[DFT-LDA] orthorhombic SnAs3 in Pmm2: density of states within about 0.2 eV of the Fermi level = 0.433 states/eV per atom
[SCAN] monoclinic TlK2CsCl4 in P2/m, (010)-plane biaxial strain: +1.5%: mean electron effective mass = 0.73 m_e
[DFT (PBEsol)] Pd5GaP in P4/mmm: volume = 14.5 Å³/atom
[r2SCAN meta-GGA] tetragonal Ga5PtCa in P4/mmm: elastic constant (C11) = 154 GPa, elastic constant (C12) = 23.6 GPa, elastic constant (C13) = 49.2 GPa, elastic constant (C33) = 133 GPa, elastic constant (C44) = 36.1 GPa, elastic constant (C66) = 27.5 GPa